DFT results

Within DFT-PBEsol, C2GeHf4P (P-6m2) is found to have a unit cell volume of 121.4 Å³ and a number of atoms in the cell of 8. Within DFT-PBEsol, LiNbO3-type MgO3Ti (R3c) is found to have a cell volume V (hexagonal axes, Z = 6) of 304.7 Å³. Within DFT (LDA), BiO3Sc (R3c) is found to have a unit cell volume (hexagonal axes) of 396.4 Å³, a number of formula units Z of 6 and a volume per atom of 13.21 Å³. SbNbO4 (P4/mmm) was studied in SevenNet-0 (machine-learned potential), where its unit-cell volume (6 atoms) equals 69.89 Å³. Se2Sn (Pa-3) was studied in DFT (r2SCAN), where its unit-cell volume (12 atoms) equals 300.8 Å³ and its volume per atom equals 25.07 Å³. Within r2SCAN+rVV10, AuBaGaSr (R3m) is found to have a unit cell volume (hexagonal axes) of 449.9 Å³ and a number of formula units Z of 3. Within DFT-PBE, Ge2SSe (R-3m) is found to have a unit-cell volume (hexagonal axes) of 258.2 Å³, a number of formula units Z of 3 and a volume per atom of 21.52 Å³. Within r2SCAN+rVV10, Ba24CsO24 (Cmmm) is found to have a unit-cell volume of 2571 Å³ and a number of atoms in the cell of 98. LiO3Ta (P4/mbm) was studied in SevenNet-l3i5+D3(BJ) (machine-learned potential), where its unit cell volume (Z = 2) equals 114.3 Å³. Within DFT (LDA), Heusler ZrNi2In (Fm-3m) is found to have a cell volume of 234.3 Å³ and a number of atoms in the cell of 16. Within DFT-PBEsol, B4 MgSe is found to have a unit cell volume of 104.6 Å³ and a number of formula units Z of 2. CuAl4 (I4/mmm) was studied in PET-OMAD-S (machine-learned potential), where its unit-cell volume equals 149.0 Å³ and its number of atoms in the cell equals 10.